DFT results

Crystal, Symmetry, Case, Functional, Remark, Result, observed
ZnTe, P6422, -, PBEsol+U, -, calculated max. energy gap near EF 0.572 eV; calculated E_LUMO − E_HOMO 0.572 eV, "ZnTe (zinc blende, F-43m): band gap = 2.25 eV"
orthorhombic Mo₅TeO₁₆, -, (001) surface, r2SCAN meta-GGA, may be polar, surface energy per unit area 0.27 J/m^2, -